Computed values

We ran DFT-r2SCAN on hexagonal LaMg15 in P-6m2 and found that its resistivity times mean free path along worst axis is 39.3 ×10⁻¹⁶ Ω m².